{"compound": "K2FeO4 (potassium ferrate(VI))", "space_group": "P-3m1, #164", "method": "r2SCAN+U", "net magnetic moment [μB/formula unit]": 0.00}
{"compound": "S7SeV2Zr2", "space_group": "Cm, #8", "method": "DFT-PBEsol", "remark": "another spin order may be lower", "total spin moment [μB per formula unit]": 1.44}
{"compound": "Cu2Nb7Ti5", "space_group": "P4mm, #99", "method": "DFT (r2SCAN)", "remark": "the magnetic order is undecided", "total magnetic moment [μB per formula unit]": 2.16}
{"compound": "Na3NpS6Zr2", "space_group": "C2/m, #12", "method": "DFT (r2SCAN)", "magnetic moment per formula unit [μB]": 0.00}
{"compound": "AlLaS4Sn", "space_group": "P21, #4", "method": "DFT (r2SCAN)", "net magnetisation per formula unit [μB]": 0.00}
{"compound": "Cl3CsZr", "space_group": "P63/mmc, #194", "method": "r2SCAN+rVV10", "net moment [μB/formula unit]": 0.00}
{"compound": "Fe2Ga9Y3", "space_group": "C2/m, #12", "method": "DFT-PBE", "magnetic moment [μB/formula unit]": 0.00}
{"compound": "Cu4Sc3", "space_group": "I4/mmm, #139", "method": "DFT (LDA)", "net magnetic moment [μB/formula unit]": 0.00}
{"compound": "MnSi2 (manganese disilicide)", "space_group": "P4/mmm, #123", "method": "DFT (LDA)", "magnetic moment [μB/formula unit]": 0.00}
{"compound": "CdRh", "space_group": "Pm-3m, #221", "method": "DFT (r2SCAN)", "total spin moment per formula unit [μB]": 0.00}
{"compound": "CuFe3", "space_group": "P63/mmc, #194", "method": "DFT (LDA)", "remark": "another spin order may be lower", "total spin moment [μB per formula unit]": 6.51}
{"compound": "Hg10Zn6BeTcO18", "space_group": "P1", "method": "HSEsol", "remark": "the magnetic order is undecided", "net moment per formula unit [μB]": 3.00}
{"compound": "KP3I4", "space_group": "P-1", "method": "r2SCAN+rVV10", "total spin moment [μB/formula unit]": 0.00}
{"compound": "Ba2F6OTi", "space_group": "Cc, #9", "method": "DFT (r2SCAN)", "magnetic moment [μB/formula unit]": 0.00}
{"compound": "Li4ZrO4 (lithium orthozirconate)", "space_group": "Cmcm, #63", "method": "DFT (r2SCAN)", "total magnetic moment per formula unit [μB]": 0.00}
{"compound": "AuBa2PtSb2", "space_group": "P-6m2, #187", "method": "r2SCAN+rVV10", "magnetic moment per formula unit [μB]": 0.00}
{"compound": "F40Mg7PbSb8", "space_group": "P1, #1", "method": "DFT (r2SCAN)", "total spin moment [μB/formula unit]": 0.00}
{"compound": "GeHf2O6", "space_group": "C2/m, #12", "method": "r2SCAN+U", "net magnetic moment [μB/formula unit]": 0.00}
{"compound": "stannite CdCu2SnTe4", "method": "HSE06+D3", "total spin moment [μB per formula unit]": 0.00}
{"compound": "O5SiW", "space_group": "P4/n, #85", "method": "DFT (r2SCAN)", "total spin moment [μB/formula unit]": 0.00}
{"compound": "SrEu2V2O8", "space_group": "R-3m", "method": "DFT (r2SCAN)", "total magnetic moment [μB/formula unit]": 14.00}
{"compound": "RbReN3Cl5", "space_group": "P-1", "method": "r2SCAN+rVV10", "magnetic moment per formula unit [μB]": 0.00}
{"compound": "Al2Ir3Mn", "space_group": "P-3m1, #164", "method": "DFT (r2SCAN)", "net moment per formula unit [μB]": 0.00}
{"compound": "Hf3N5Sc", "space_group": "P63/mmc, #194", "method": "DFT (r2SCAN)", "magnetic moment [μB per formula unit]": 0.00}